α-CaF2
functional: WC
unit cell volume: 158.6 Å³
number of formula units Z: 4

pyrite-type F2Pd
functional: r²SCAN
unit-cell volume: 151.6 Å³
number of formula units Z: 4
volume per atom: 12.63 Å³

trigonal As2Ga6P3Sb (P3m1, #156)
functional: GFN1-xTB (tight binding)
unit cell volume (Z = 1): 287.9 Å³

tetragonal Al2MnN4Sn (I-4, #82)
functional: r²SCAN
unit cell volume (Z = 2): 193.3 Å³

trigonal CdGa2O6Sn (P-3m1, #164)
functional: r²SCAN+D3(BJ)
unit cell volume (Z = 1): 120.5 Å³

orthorhombic Ca5SeTe4 (Immm, #71)
functional: r²SCAN+rVV10
conventional cell volume: 614.6 Å³
number of formula units Z: 2

TiNbSi4 (F222)
functional: PBE
volume of the unit cell (24 atoms): 347.1 Å³

tetragonal H6ScTh2 (I4/mmm, #139)
functional: r²SCAN+rVV10
conventional cell volume: 216.4 Å³
number of atoms in the cell: 18

B20 RuGe (P213)
functional: r²SCAN
cell volume: 114.4 Å³
number of atoms in the cell: 8
volume per atom: 14.30 Å³

trigonal Cd2S3Se3Zn4 (P3m1, #156)
functional: PET-OMAD-S (machine-learned potential)
unit cell volume: 270.3 Å³
number of atoms in the cell: 12

hexagonal AsCs3 (P63cm, #185)
functional: r²SCAN0
volume of the conventional unit cell: 1139 Å³
number of atoms in the cell: 24
volume per atom: 47.44 Å³

hexagonal Nb3S6V (P6322, #182)
functional: r²SCAN
volume of the unit cell: 356.0 Å³
number of atoms in the cell: 20
volume per atom: 17.80 Å³